1. Zr2Ti5Ni2Al (space group P4/mbm): DFT-r2SCAN atomic volume 17.1 Å3/atom